Computed values

Crystal, Space group, Case, Method, Remark, Result
hexagonal HfTiZn4Al2, "P-6m2, no. 187", -, hybrid DFT (HSE06), -, density of states within about 0.2 eV of the Fermi level 0.425 states/eV per atom
orthorhombic BaPtPdAl2, "Cmme, no. 67", -, r2SCAN+SOC, -, density of states within about 0.2 eV of the Fermi level 0.594 states/eV per atom
PtCoO2, R-3m, -, DFT-PBEsol, -, "density of states within about 0.2 eV of the Fermi level 0.176 states/eV per atom; mean Fermi velocity 6.277 10⁵ m/s; Drude plasma energy (mean over directions) 4.593 eV; Drude plasma energy (in the basal plane) 5.624 eV; resistivity times mean free path, ρλ (mean over directions) 21.52 10⁻¹⁶ Ω m²; resistivity times mean free path, ρλ (in the basal plane) 14.35 10⁻¹⁶ Ω m²"
cubic Pt3Al, -, -, PBEsol+SOC, -, density of states within about 0.2 eV of the Fermi level 0.664 states/eV per atom; mean Fermi velocity 3.520 10⁵ m/s
monoclinic Zr2VN2(110) surface, "C2/m, no. 12", 16.4 Å thick film, DFT-PBEsol, -, density of states within about 0.2 eV of the Fermi level 0.523 states/eV per atom
hexagonal Nb4Zn3, "P6/mmm, no. 191", lattice fixed to that of Nb4Al3, hybrid DFT (HSE06), doubtful, density of states within about 0.2 eV of the Fermi level 0.349 states/eV per atom
trigonal Ba2MgSn6(10-10) surface, "P-3m1, no. 164", 18.0 Å thick film, HISS, doubtful, density of states within about 0.2 eV of the Fermi level 0.224 states/eV per atom
rhombohedral Fe2Co3Ni2, "R3m, no. 160", lattice fixed to that of Ru2Co3Ni2, DFT (r2SCAN), -, density of states within about 0.2 eV of the Fermi level 1.140 states/eV per atom; spin polarisation near the Fermi level -76.20 %; largest spin moment on one atom 2.973 μB
tetragonal Cu8Ga, "I4/mmm, no. 139", -, DFT (r2SCAN), -, density of states within about 0.2 eV of the Fermi level 0.288 states/eV per atom
tetragonal Au5Zn3, "P4/mmm, no. 123", P = 10 GPa, HISS, -, density of states within about 0.2 eV of the Fermi level 0.171 states/eV per atom
Mn2N, P63/mmc, at 2 GPa, WC, -, density of states within about 0.2 eV of the Fermi level 0.846 states/eV per atom
Mo4W5, P-3m1, -, DFT (r2SCAN), -, density of states within about 0.2 eV of the Fermi level 0.481 states/eV per atom; shear modulus (Hill average) 146.0 GPa; Young's modulus (Hill average) 376.8 GPa; elastic constant C11 485.9 GPa; elastic constant C12 196.1 GPa; elastic constant C13 210.9 GPa